Computed values

Formula & Space group & Theory & K_R (300 K, MLIP) [GPa] \\
\hline
Sc2CoCu & Fm-3m & a learned potential, Reuss's bound at 300 K, on a structure that the potential relaxed and DFT didn't & 100.4 \\